Crystal & Symmetry & Case & Functional & Remark & Result \\
\hline
YMn6Ga2Sn4 & P6/mmm & - & r2SCAN + spin-orbit coupling & - & magnetocrystalline anisotropy constant -0.64 MJ/m³; magnetic anisotropy ΔE -0.16 meV per magnetic atom; spin magnetization μ₀M 1.01 T \\
V$_{2}$AlN & #194 & - & r2SCAN & - & nearest-neighbour bond length d(V–N) 2.00 Å; nearest-neighbour bond length d(V–Al) 2.72 Å \\
orthorhombic Mn$_{2}$B & #70 & - & r2SCAN & - & Mn 3d partial density of states at the Fermi level per eV per Mn atom 0.30; B 2p partial density of states at the Fermi level per eV per B atom 0.044 \\
CaAgInF$_{6}$ & #102 & - & r2SCAN & signs depend on the cell's orientation & ionic Pockels coefficient r13 -0.07 pm/V; ionic Pockels coefficient r51 -0.05 pm/V; ionic Pockels coefficient r33 -0.21 pm/V \\
Cu$_{2}$AgGa$_{2}$ & #65 & - & r2SCAN & - & imaginary part of the dielectric constant due to interband transitions at 3 eV 11; imaginary part of the dielectric constant due to interband transitions at 5 eV 5.8 \\
SrRhBi$_{2}$ & #63 & - & r2SCAN+rVV10 & - & imaginary part of the dielectric constant due to interband transitions at 3 eV 7.5; imaginary part of the dielectric constant due to interband transitions at 5 eV 7.8 \\
Rb$_{3}$Sc$_{2}$NpTe$_{6}$ & #12 & - & r2SCAN+rVV10 shifted to the HSE06 gap & - & long-wavelength index of refraction 2.57; electronic dielectric constant 6.58; refractive index at 589 nm 3.14; long-wavelength refractive-index anisotropy 0.280; Δn at 589 nm 0.829; threshold energy for direct absorption of 1 per micrometer 1.89 eV \\
rhombohedral Sb (0001)/orthorhombic NbB (001) & - & - & r2SCAN+rVV10 & - & W$_{sep}$ 1.93 J/m2; closest atomic contact across the interface 2.35 Å; work function of Sb minus that of NbB 0.78 eV \\
GaN & - & H$_{i}$ defect & r2SCAN with HSE06 band edges & - & (+/-) thermodynamic transition level above the valence band edge 2.68 eV; (+/-) thermodynamic transition level below the conduction band edge 0.52 eV \\
LaScO$_{3}$ & #187 & - & PBEsol & - & formation energy per atom -3.29 eV/atom \\
LaScNiP$_{2}$ & #186 & - & r2SCAN & - & Drude plasma frequency 0.26 eV; rms electron group velocity at E$_{F}$ 1.70 ×10⁵ m/s; lowest plasma frequency ω$_{p}$ 0.23 eV; largest principal plasma frequency 0.27 eV \\
KCu$_{2}$NbSe$_{4}$ & #40 & V$_{K}$ defect & r2SCAN+rVV10 with HSE06 band edges & - & (0/-) thermodynamic transition level above the valence band edge 0.13 eV; (0/-) thermodynamic transition level below the conduction band edge 2.08 eV \\
Zr$_{2}$SnP & #160 & - & r2SCAN & - & calculated band gap 0.00 eV \\
AgCuF$_{5}$ & #63 & - & r2SCAN+rVV10 & has imaginary modes; may be too low, without LO-TO splitting & max. phonon frequency 543 cm-1 \\
La$_{3}$Pt$_{4}$Al$_{4}$ & #71 & - & r2SCAN & - & R at λ = 450 nm 46 %; R at λ = 550 nm 46 %; R at λ = 633 nm 54 %; R at λ = 650 nm 55 % \\
ordered Mg$_{0.5}$Zn$_{0.5}$Se & #31 & at 300 K & r2SCAN+rVV10 & - & lattice contribution to the thermal conductivity 12 W m⁻¹ K⁻¹; lattice thermal conductivity κ$_{l}$ in the absence of isotopic disorder 13 W m⁻¹ K⁻¹; lattice thermal conductivity at a grain size of 100 nm 6.3 W m⁻¹ K⁻¹; phononic thermal diffusivity 7.6 mm²/s; C$_{V}$ 1.60 MJ/(m³ K); heat-capacity-weighted phonon–phonon linewidth in per cent of frequency 0.83 \\